| compound | symmetry | theory | result |
|---|---|---|---|
| BaCeV₂O₈ | P3̄m1, #164 | DFT-HSE06 | calculated smallest valence-to-conduction band separation at the same k-point 3.68 eV; calculated SOC-corrected band gap 3.60 eV |
| K₂IrAgH₆ | P3̄m1, #164 | DFT-HSE06 | calculated smallest valence-to-conduction band separation at the same k-point 3.82 eV; calculated SOC-corrected band gap 3.81 eV; calculated smallest same-k valence-to-conduction gap with SOC 3.81 eV |